DFT results

Calculations on the (110) facet of V2SiO4 in Pnma (terminated by 2 O over SiO) with r²SCAN+U yield a perpendicular relaxation of the outermost oxygen atoms away from the slab's central plane of -0.41 Å.

Calculations on the (110) surface of Ba2AuSb in Fm-3m (14.3 Å film) with HSE06 yield a calculated VBM–CBM gap of 0.8 eV.

Calculations on Ca3MnN4 in Pnma with r²SCAN yield an enthalpy of formation of -0.9 eV atom⁻¹.

With r²SCAN, we obtain for Fe3Pd4Au in Pmma a 3d-projected electron count per Fe site in the occupied bands of 6.5, an occupied Fe 3d band center relative to the Fermi level of -3.49 eV, a 4d-projected electron count per Pd site in the occupied bands of 9.4, an occupied Pd 4d band center relative to the Fermi level of -3.23 eV, a 5d-projected electron count per Au site in the occupied bands of 9.7 and an occupied Au 5d band center relative to the Fermi level of -4.91 eV.